* Hf2In5Zn2Zr2 [Pm, No. 6]: SOGGA11 unit cell volume 241.0 Å³, number of atoms in the cell 11
* InGaBSb3 [P3m1]: PBEsol unit cell volume (Z = 1) 160.6 Å³, volume per atom 26.77 Å³
* CdHgSe7TeZn6 [Cm, No. 8]: Stillinger-Weber (force field) unit cell volume 791.4 Å³, number of atoms in the cell 32
* Br2Cl4CsRbRu [I-4m2, No. 119]: MACE-MPA-0 (machine-learned potential) unit cell volume 598.2 Å³, number of atoms in the cell 18
* B2MgO6Sr2 [C2/m, No. 12]: PET-OMat-S (machine-learned potential) unit cell volume 257.4 Å³, number of formula units Z 2, volume per atom 11.70 Å³
* AgAuTe4 [P2/c, No. 13]: r2SCAN+rVV10 unit cell volume 340.3 Å³, number of atoms in the cell 12, volume per atom 28.36 Å³
* Si7Ta6W [C2/m, No. 12]: PBEsol unit cell volume (Z = 2) 439.3 Å³
* AlC4GaHf6Ta4 [Cm, No. 8]: r²SCAN unit cell volume 513.8 Å³, number of atoms in the cell 32
* CdO [F-43m]: PBE+D4 unit cell volume 133.6 Å³, number of atoms in the cell 8
* AgAlSTe [Cc, No. 9]: PET-OMat-S (machine-learned potential) unit cell volume (Z = 4) 417.8 Å³
* BaMgOSb2Sr2 [I4mm, No. 107]: PBEsol unit cell volume 408.5 Å³, number of formula units Z 2
* AlGaLiSc2 [Pmc2_1, No. 26]: HSE12s unit cell volume (Z = 2) 198.4 Å³, volume per atom 19.84 Å³
* Ac2CuFeO6 [R-3, No. 148]: r²SCAN unit cell volume (hexagonal axes) 366.9 Å³, number of formula units Z 3, volume per atom 12.23 Å³
* half-Heusler NiSbTi: PBEsol unit cell volume (Z = 4) 202.5 Å³
* L21 AlMnPd2: r²SCAN unit cell volume 232.8 Å³, number of formula units Z 4, volume per atom 14.55 Å³
* Al3Co2Mo [P4/mmm, No. 123]: LDA unit cell volume 73.07 Å³, number of formula units Z 1
* AsBi3Sc4 [Cmmm, No. 65]: r²SCAN unit cell volume (Z = 2) 407.3 Å³
* spinel Er2MgSe4: r2SCAN+rVV10 unit cell volume (56 atoms) 1516 Å³
* CoSb2TiZn [Pmn2_1, No. 31]: r2SCAN+rVV10 unit cell volume (80 atoms) 1575 Å³
* In3Te4 [C2/m, No. 12]: r2SCAN+rVV10 unit cell volume 441.0 Å³, number of atoms in the cell 14
* O4SnZn2 [I-42d, No. 122]: PET-OMat-S (machine-learned potential) unit cell volume (28 atoms) 383.8 Å³
* scheelite-type F4SrZn: HSE06 unit cell volume 352.8 Å³, number of formula units Z 4, volume per atom 14.70 Å³
* Al5As3InP3 [P3m1, No. 156]: MACE-MPA-0 (machine-learned potential) unit cell volume 273.3 Å³, number of atoms in the cell 12
* In2YAl3N6 [Cm]: LDA unit cell volume 307.2 Å³, number of formula units Z 2, volume per atom 12.80 Å³